Simulation summary

| formula | method | interface energy [J m-2] |
|---|---|---|
| 3C-SiC (110) covered by Zr<sub>2</sub>Pd | r2SCAN | 1.37 |